Within r2SCAN+U fit to orders, Monte Carlo, CrSrF4 in I4/mcm, no. 140 is found to have a Curie point from a fit to magnetic orderings of 5.0 K.